Simulation summary

HfGe3S2Se6 (Pm) / optB88-vdW / unit cell volume (12 atoms): 286.6 Å³